DFT results

## FeOI (P2/c)
rVV10 results
total magnetic moment: 0.00 μB/formula unit

## Fe2BiSbO8 (Immm)
r2SCAN+SOC results
total magnetic moment: 0.00 μB/formula unit

## rutile VO2 (P42/mnm)
WC results
total magnetic moment: 0.99 μB/formula unit

## Fe3Co4Zn (P4/mmm)
r²SCAN results
total magnetic moment: 14.60 μB/formula unit

## PbCdO2 (C2/c)
r²SCAN results
total magnetic moment: 0.00 μB/formula unit

## SrSc2IrO6 (P1)
r²SCAN results
remark: the magnetic order is undecided
total magnetic moment: 0.00 μB/formula unit

## Co4GeSi (P4/mmm)
PBEsol results
remark: another spin order may be lower
total magnetic moment: 1.27 μB/formula unit

## 1T-HfS2 (P-3m1)
HSE06+D3 results
total magnetic moment: 0.00 μB/formula unit

## Mg6FeGa2 (P-62m)
r²SCAN results
total magnetic moment: 0.00 μB/formula unit

## NiRhPdGa (F-43m)
LDA results
total magnetic moment: 0.65 μB/formula unit

## Li2GePo3 (Cmc21)
HSE06 results
total magnetic moment: 0.00 μB/formula unit

## Ir2Ga (P2/m)
r²SCAN results
total magnetic moment: 0.00 μB/formula unit

## Sr2IrSiC6 (P-6m2)
r²SCAN results
total magnetic moment: 0.00 μB/formula unit

## zincblende CdO
HSE06 results
total magnetic moment: 0.00 μB/formula unit

## MgZr2 (R-3m)
r²SCAN results
total magnetic moment: 0.00 μB/formula unit

## V5SiBi2 (I4/mcm)
PBE results
total magnetic moment: 0.00 μB/formula unit

## Y2Sc4Si6O21 (P21/c)
r²SCAN results
total magnetic moment: 0.00 μB/formula unit

## MnTiSe4 (P2/m)
r2SCAN+rVV10 results
remark: the magnetic order is undecided
total magnetic moment: 3.05 μB/formula unit

## Nb2Te2Se (P21/m)
r²SCAN results
total magnetic moment: 0.00 μB/formula unit

## CaZnAl (Pnma)
r²SCAN results
total magnetic moment: 0.00 μB/formula unit

## Na2Fe2Ge2O7 (Ama2)
PBE+U results
total magnetic moment: 0.00 μB/formula unit

## LiBiSe2 (R-3m)
r²SCAN results
total magnetic moment: 0.00 μB/formula unit

## GaAlN2 (Pmn21)
HSE06 results
total magnetic moment: 0.00 μB/formula unit

## FeZnSb (F-43m)
r²SCAN results
total magnetic moment: 0.00 μB/formula unit